First-principles data

Al2SeS [R3m]
functional: PET-OMat-S+D3(BJ) (machine-learned potential)
cell volume (hexagonal axes, 12 atoms): 274.3 Å³

Pb4SnS4Se [Cm, #8]
functional: DFT-PBEsol
cell volume V (20 atoms): 515.7 Å³
volume per atom: 25.79 Å³

intermetallic ZrPd3Au2 [Cmmm, #65]
functional: SevenNet-l3i5 (machine-learned potential)
unit cell volume (Z = 2): 206.3 Å³

lawrencite (FeCl2) [R-3m]
functional: DFT-HSE06
conventional cell volume (hexagonal axes, Z = 3): 224.8 Å³